Simulation summary

Cu6CrO8Cl [Fm-3m] was studied in Boltzmann equation in r²SCAN+U, where its mode-averaged phonon linewidth normalized by frequency at 300 K in r2SCAN with a Hubbard U correction equals 1.9 %.